DFT (r2SCAN) predicts that ScLiGe (P6<sub>3</sub>mc, no. 186) has a net moment of 0.00 μB/atom. PET-MAD, anharmonic (SCPH), on a structure that the potential relaxed and DFT didn't gives Cd<sub>2</sub>RbSbTe (P3m1, no. 156) (temperature: 600) a lowest static frequency in the superlattice at 600 K by SCPH in a learned potential of 12 cm⁻¹, a static frequency of the softest mode that doubles the cell at 600 K by SCPH in a learned potential of 22 cm⁻¹, a static frequency of the lowest optical mode at Γ at 600 K by SCPH in a learned potential of 34 cm⁻¹, a static frequency of the lowest optical mode at Γ, if it's polar, at 600 K by SCPH in a learned potential of 34 cm⁻¹, an anharmonicity σ at 600 K by SCPH in a learned potential of 0.42 and a volume at 600 K by SCPH in a learned potential of 36.44 Å³ per atom.